Crystal; Space group; Method; Result
Mo3MnGa2C2; P3m1; DFT-r2SCAN; "unit cell volume 102.8 Å³; number of formula units Z 1"
RePt6Cu2; P-3m1; r2SCAN+rVV10; "unit cell volume (9 atoms) 128.7 Å³; volume per atom 14.30 Å³"
WTiO4; I-4m2; DFT-r2SCAN; "unit cell volume 132.1 Å³; number of formula units Z 2; volume per atom 11.01 Å³"
WTc2Si; Fm-3m; DFT-r2SCAN; "unit cell volume 223.7 Å³; number of formula units Z 4"
RbAu3Se2; P-3m1; DFT-r2SCAN; unit cell volume (Z = 1) 178.2 Å³
TiVO4(NO3); P21/c; r2SCAN+rVV10; "unit cell volume 522.4 Å³; number of atoms in the cell 40"
tungsten(VI) sulfide; Imma; GFN1-xTB (tight binding); unit cell volume (Z = 4) 310.3 Å³
SrNiTi2O6; R3; r2SCAN+U; "unit cell volume (hexagonal axes, 30 atoms) 342.3 Å³; volume per atom 11.41 Å³"